Computed values

Calculations on BCo3LuNi (Cmmm, no. 65) with r2SCAN+rVV10 yield a net moment of 0.0 μB per atom.

Calculations on NiPt5Zn2 (Pbam) with r2SCAN yield a net moment of 0.0 μB per atom.

With r2SCAN+rVV10, we obtain for Rb2Cu2PaSe4 (C2/m) a net moment of 0.0 μB per atom.

Calculations on La3O12Sc5 (Ia-3d, no. 230) with HSE06 yield a net moment of 0.0 μB per atom.

With r2SCAN, we obtain for Cu2HgSeSnTe3 (Cm, no. 8) a net moment of 0.0 μB per atom.

Calculations on RuO2 (P42/mnm) with AM05 yield a net moment of 0.0 μB per atom.

With r2SCAN, we obtain for Al3Be2Li3S10Zn2 (P21, no. 4) a net moment of 0.0 μB per atom.

With r2SCAN, we obtain for HfN2Sc (Pmmn, no. 59) a net moment of 0.0 μB per atom.

With r2SCAN, we obtain for Fe8Hf3Sc (R3m, no. 160) a net moment of 1.2 μB per atom.

With r2SCAN, we obtain for MnCo2Al4 (R-3m) a net moment of 0.0 μB per atom.

With HISS, we obtain for AgAsCuO4 (I-4, no. 82) (under +3% shear between [100] and [001]) a net moment of 0.1 μB per atom.

With HSE06, we obtain for BaFeP2Pt (F222, no. 22) a net moment of 0.0 μB per atom.

Calculations on CrH7K2Mn (Pca21, no. 29) with r2SCAN yield a net moment of 0.0 μB per atom.

With r2SCAN+rVV10, we obtain for Sn2SiTe6 (Cm) a net moment of 0.0 μB per atom.

With r2SCAN+U, we obtain for Co8Nb8O48PbSr15 (F-43m, no. 216) a net moment of 0.0 μB per atom.

With r2SCAN+U, we obtain for Li2Fe2Si4O11 (P-1) (remark: the magnetic order is undecided) a net moment of 0.4 μB per atom.

With r2SCAN+U, we obtain for α-manganomanganic oxide a net moment of 0.0 μB per atom. In the lab, it shows a saturation moment per atom of 0.264 μB (body-centred tetragonal).

With r2SCAN+rVV10, we obtain for MoTe3 (P21/c) a net moment of 0.0 μB per atom.

Calculations on N5ThY4 (R-3m, no. 166) with r2SCAN yield a net moment of 0.0 μB per atom.

With r2SCAN, we obtain for Ba17Sr12 (R3m, no. 160) a net moment of 0.1 μB per atom.

Calculations on FePtV (Cmcm, no. 63) with r2SCAN yield a net moment of 0.0 μB per atom.

Calculations on Cr3GeNa3O8 (R-3m, no. 166) with r2SCAN+U yield a net moment of 0.0 μB per atom.

With r2SCAN, we obtain for NiMn2S4 (C2/m) a net moment of 0.9 μB per atom.

Calculations on pyrochlore Hg2O7Ru2 with r2SCAN yield a net moment of 0.0 μB per atom.